Simulation summary

| Compound | Symmetry | Functional | Highest electromechanical coupling k² in the thickness-shear mode [%] | Largest thin-film piezoelectric coefficient e31,f [C/m²] | Maximum harvesting FOM (e31,f)²/(ε_0ε_r) [GPa] |
|---|---|---|---|---|---|
| Ba₂(NO₃)(OH)₃ | P6̄2m | r2SCAN | 3.3 | 0.31 | 1.4 |